Computed values

SrSn(PO4)2 [C2/c, #15], T = 300 K by r2SCAN → median free path (heat carriers) 26 nm, median speed (heat carriers) 2.9 km/s, median lifetime (heat carriers) 7.9 ps